Simulation summary

Within r2SCAN+rVV10, brushite CaHPO₄·2H₂O is found to have a Cv (T = 50 K) of 25 J/(mol K), a Cv (T = 100 K) of 72 J/(mol K), a Cv (T = 200 K) of 133 J/(mol K), a Cv (T = 298 K) of 173 J/(mol K), a Cv (T = 600 K) of 235 J/(mol K) and a Cv (T = 1000 K) of 269 J/(mol K). When it is measured, the heat capacity is 197 J/(mol K) for CaHPO4(H2O)2 (298 K). CoPt (Pmma) was studied in PBEsol+DMFT, where its Sommerfeld coefficient γ equals 40.50 mJ/(mol K²). Within PBEsol+DMFT, Ta₄NbVN₆ (No. 174) is found to have a Sommerfeld coefficient γ of 4.40 mJ/(mol K²). Within r2SCAN, HoPdBi (No. 216) is found to have an entropy of lattice vibrations at 50 K of 19.8 J/(mol K), an entropy of lattice vibrations at 100 K of 54.9 J/(mol K), an entropy of lattice vibrations at 200 K of 101.4 J/(mol K), an entropy of lattice vibrations at 298 K of 130.2 J/(mol K), an entropy of lattice vibrations at 600 K of 181.8 J/(mol K) and an entropy of lattice vibrations at 1000 K of 219.9 J/(mol K). Within PBEsol+DMFT, Ti6Ga2C (Fm-3m) is found to have a Sommerfeld coefficient γ of 69.696 mJ/(mol K²). Pt₂PdIn (No. 11) was studied in r2SCAN, where its E above hull equals 50 meV atom⁻¹, its cohesive energy of the solid equals 4.87 eV/atom, its N(EF) equals 0.38 per eV per atom, its unrenormalised electronic heat capacity coefficient equals 3.60 mJ/(mol K²), its theoretical density equals 15.64 g/cc and its DFT+SOC formation energy equals -0.383 eV/atom. Within r2SCAN, LaAu₃In₇ (No. 167) is found to have an E above hull of 12 meV atom⁻¹, a cohesive energy of the solid of 3.26 eV/atom, a N(EF) of 0.24 per eV per atom, an unrenormalised electronic heat capacity coefficient of 6.3 mJ/(mol K²), a theoretical density of 9.91 g/cc and a DFT+SOC formation energy of -0.457 eV/atom. Within r2SCAN+rVV10, La₄Sn₂I₃ (No. 164) is found to have an E above hull of 15 meV atom⁻¹, a cohesive energy of the solid of 4.45 eV/atom, a N(EF) of 0.33 per eV per atom, an unrenormalised electronic heat capacity coefficient of 7.02 mJ/(mol K²), a theoretical density of 5.70 g/cc and a DFT+SOC formation energy of -1.312 eV/atom. Within r2SCAN, K₂Be₂F₇ (No. 12) is found to have an E above hull of 69 meV atom⁻¹, a cohesive energy of the solid of 4.42 eV/atom, a N(EF) of 0.13 per eV per atom, an unrenormalised electronic heat capacity coefficient of 3.3 mJ/(mol K²) and a theoretical density of 2.54 g/cc. Within r2SCAN, Mg₂RhSi₂ (No. 127) is found to have an E above hull of 34 meV atom⁻¹, a cohesive energy of the solid of 4.11 eV/atom, a N(EF) of 0.17 per eV per atom, an unrenormalised electronic heat capacity coefficient of 2.00 mJ/(mol K²) and a theoretical density of 4.28 g/cc. Within PBEsol+DMFT, infinite-layer LaNiO₂ (uniaxial strain ∥ [001]: +0.8%) is found to have a Sommerfeld coefficient γ of 27.956 mJ/(mol K²). Ti₂Se₃ (No. 9) was studied in r2SCAN, where its E above hull equals 6 meV atom⁻¹, its cohesive energy of the solid equals 4.74 eV/atom, its N(EF) equals 0.41 per eV per atom, its unrenormalised electronic heat capacity coefficient equals 4.80 mJ/(mol K²) and its theoretical density equals 5.44 g/cc. ordered Ti₀.₅Zr₀.₅Se₀.₅Te₁.₅ (No. 156) was studied in PBEsol+DMFT, where its Sommerfeld coefficient γ equals 1.962 mJ/(mol K²). NbIrAl (No. 189) was studied in r2SCAN, where its E above hull equals 50 meV atom⁻¹, its cohesive energy of the solid equals 6.44 eV/atom, its N(EF) equals 0.41 per eV per atom, its unrenormalised electronic heat capacity coefficient equals 2.94 mJ/(mol K²), its theoretical density equals 11.08 g/cc and its DFT+SOC formation energy equals -0.721 eV/atom. RhCuGa₄ (No. 141) was studied in r2SCAN, where its E above hull equals 40 meV atom⁻¹, its cohesive energy of the solid equals 3.75 eV/atom, its N(EF) equals 0.39 per eV per atom, its unrenormalised electronic heat capacity coefficient equals 5.52 mJ/(mol K²) and its theoretical density equals 7.58 g/cc. MnNi₃Se₂S₂ (No. 35) (lattice parameters set to CoNi₃Se₂S₂ values) was studied in PBEsol+DMFT, where its Sommerfeld coefficient γ equals 10.656 mJ/(mol K²). Within r2SCAN, HfZr₂Ga₂ (No. 127) is found to have an E above hull of 0.0 meV atom⁻¹, a cohesive energy of the solid of 5.28 eV/atom, a N(EF) of 0.86 per eV per atom, an unrenormalised electronic heat capacity coefficient of 10.15 mJ/(mol K²), a theoretical density of 8.44 g/cc and a DFT+SOC formation energy of -0.601 eV/atom. Within r2SCAN, V3Cr3B4 (Amm2) is found to have an E above hull of 90 meV atom⁻¹, a cohesive energy of the solid of 5.47 eV/atom, a N(EF) of 0.42 per eV per atom, an unrenormalised electronic heat capacity coefficient of 9.8 mJ/(mol K²) and a theoretical density of 6.31 g/cc. Within PBEsol+DMFT, Zr₄TiTaN₆ (No. 38) ((100)-plane biaxial strain: -2%) is found to have a Sommerfeld coefficient γ of 10.44 mJ/(mol K²). CaCo₃Ge₂ (No. 191) was studied in r2SCAN, where its E above hull equals 140 meV atom⁻¹, its cohesive energy of the solid equals 4.20 eV/atom, its N(EF) equals 0.42 per eV per atom, its unrenormalised electronic heat capacity coefficient equals 5.94 mJ/(mol K²) and its theoretical density equals 6.79 g/cc. Ca2Y2Au3 (R-3m) was studied in r2SCAN, where its E above hull equals 97 meV atom⁻¹, its cohesive energy of the solid equals 3.97 eV/atom, its N(EF) equals 0.71 per eV per atom, its unrenormalised electronic heat capacity coefficient equals 11.69 mJ/(mol K²), its theoretical density equals 7.69 g/cc and its DFT+SOC formation energy equals -0.758 eV/atom. Within r2SCAN, ordered ZrNiCuIn₀.₅Al₀.₅ (No. 115) is found to have an E above hull of 11 meV atom⁻¹, a cohesive energy of the solid of 4.76 eV/atom, a N(EF) of 0.41 per eV per atom, an unrenormalised electronic heat capacity coefficient of 3.84 mJ/(mol K²) and a theoretical density of 7.80 g/cc. Rb2Sr2(CO3)3 (I213) was studied in r2SCAN, where its Cv (T = 50 K) equals 90 J/(mol K), its Cv (T = 100 K) equals 176 J/(mol K), its Cv (T = 200 K) equals 237 J/(mol K), its Cv (T = 298 K) equals 272 J/(mol K), its Cv (T = 600 K) equals 338 J/(mol K) and its Cv (T = 1000 K) equals 371 J/(mol K). amorphous Al48Hf42Si5Zr5 oxynitride with 33% N was studied in r2SCAN+rVV10 (remark: a learned potential made the glass), where its vibrational entropy at 300 K equals 2.01 k_B per atom and its zero point energy EZP equals 80.5 meV atom⁻¹.